Simulation summary

r2SCAN gives Na3Ti2O2(PO4)2F (space group Fmm2) a minimum phosphorus–oxygen bond distance d_min of 1.54 angstrom, a minimum titanium–oxygen bond distance d_min of 1.69 angstrom, a minimum titanium–fluorine bond distance d_min of 2.11 angstrom, a minimum sodium–fluorine bond distance d_min of 2.31 angstrom and a minimum sodium–oxygen bond distance d_min of 2.44 angstrom.
r2SCAN gives Sr3In2Sn9 (space group Immm) a shortest Sn–Sn distance of 3.01 angstrom, a minimum indium–tin bond distance d_min of 3.02 angstrom, a minimum strontium–indium bond distance d_min of 3.40 angstrom and a minimum strontium–tin bond distance d_min of 3.66 angstrom.
r2SCAN gives Sr2ZnGa3Ge4 (space group P-4m2) a minimum gallium–germanium bond distance d_min of 2.51 angstrom, a minimum zinc–germanium bond distance d_min of 2.64 angstrom and a minimum strontium–zinc bond distance d_min of 3.39 angstrom.
r2SCAN gives La2Mg3Ga2 (space group C2/m) a minimum magnesium–gallium bond distance d_min of 2.76 angstrom and a minimum lanthanum–gallium bond distance d_min of 3.20 angstrom.
r2SCAN predicts that InRhSbO6 (space group P-31c) has a minimum rhodium–oxygen bond distance d_min of 1.99 angstrom, a minimum antimony–oxygen bond distance d_min of 1.99 angstrom and a minimum indium–oxygen bond distance d_min of 2.19 angstrom.
r2SCAN gives Na2Fe2OSe2 (space group I4/mmm) a minimum iron–oxygen bond distance d_min of 2.04 angstrom, a minimum sodium–oxygen bond distance d_min of 2.51 angstrom and a minimum iron–selenium bond distance d_min of 2.73 angstrom.
r2SCAN gives BiGaO3 (space group Cm) a minimum gallium–oxygen bond distance d_min of 1.82 angstrom and a minimum bismuth–oxygen bond distance d_min of 2.22 angstrom.
r2SCAN predicts that ZrTiRh4Zn2 (space group P4/mmm) has a minimum rhodium–zinc bond distance d_min of 2.63 angstrom, a minimum titanium–rhodium bond distance d_min of 2.63 angstrom and a minimum zirconium–rhodium bond distance d_min of 2.70 angstrom.
r2SCAN predicts that Ba5Sr12Ca (space group Cmmm) has a shortest Sr–Sr distance of 4.13 angstrom, a minimum strontium–calcium bond distance d_min of 4.19 angstrom and a minimum barium–strontium bond distance d_min of 4.20 angstrom.
r2SCAN+rVV10 predicts that Te2SO7 (space group Pmn21) has a minimum sulfur–oxygen bond distance d_min of 1.46 angstrom and a minimum tellurium–oxygen bond distance d_min of 1.90 angstrom.
r2SCAN+rVV10 gives PtSn3S8 (space group R-3m) a minimum platinum–sulfur bond distance d_min of 2.40 angstrom and a minimum tin–sulfur bond distance d_min of 2.56 angstrom.
r2SCAN gives LiThPt (space group P4/nmm) a shortest Li–Li distance of 2.87 angstrom and a minimum thorium–platinum bond distance d_min of 2.89 angstrom.